{"compound": "HfZrIr₆B", "space_group": "F-43m", "system": "(001) plane strained biaxially by -1.5%", "method": "PBEsol", "volume [Å3/atom]": 14.1}
{"compound": "La3LuNa4O4", "space_group": "I4mm", "method": "r2SCAN", "volume [Å3/atom]": 27.9}